Simulation summary

DFT-PBEsol predicts that orthorhombic NbTaCN (#25) has a conventional cell volume (4 atoms) of 44.07 Å³.